VW2S4 (C2/m) was studied in PBEsol+DMFT, where its computed energy band gap equals 0.00 eV.
tetragonal MgRh₅Al₄ (No. 123) was studied in r²SCAN, where its Rh 4d PDOS per atom integrated over occupied states equals 8.6, its Rh 4d-band center vs. EF (occupied states) equals -3.05 eV, its Al 3p PDOS per atom integrated over occupied states equals 2.1 and its Al 3p-band center vs. EF (occupied states) equals -4.44 eV.